Computed values

Formula; Symmetry; Method; Average interband ε₂ between 800 and 2500 nm
La2Ir4AsP3; P-4m2; DFT-r2SCAN; 23
barium monosilicide; #63; DFT-r2SCAN; 9.7
Hf3NiIr2GaAl2; #38; DFT-r2SCAN; 28
Zr4BiAsP2; #187; DFT-r2SCAN; 36